Cl6IPa (P-1)
functional: r2SCAN+rVV10
volume of the unit cell: 255.5 Å³
number of formula units Z: 1